formula & space group & system & method & result \\
\hline
PbSiTe$_{3}$ & No. 36 & - & r²SCAN+rVV10 & D$_{calc}$ 5.74 g/cm³; energy relative to competing phases 104 meV per atom; E$_{coh}$ 3.23 eV per atom \\
Sn$_{3}$SSe$_{5}$ & No. 8 & two-dimensional crystal, 4 layers & PBE+D3(BJ) & cleavage energy E$_{cl}$ 0.4 J m-2 \\